DFT results

When cubic Mn4P6ON12 (No. 217) (calculated at 600 K) is calculated with r²SCAN, the wavenumber below which vibrational modes carry 50% of the heat current is 66 cm-1 and the wavenumber below which vibrational modes carry 90% of the heat current is 204 cm-1.

When hexagonal strontium sulfate (No. 181) (calculated at 600 K) is calculated with r²SCAN, the wavenumber below which vibrational modes carry 50% of the heat current is 48 cm-1.